First-principles data

dielectric-dependent PBE0 run on Ge covered by AlO1.09N0.27 (remark: a learned potential made the glass; this method failed its lab check) finished: calculated insulator band gap = 5.923 eV
dielectric-dependent PBE0 run on 4H-SiC covered by Ga2Zn2O5 (remark: a learned potential made the glass) finished: calculated insulator band gap = 3.858 eV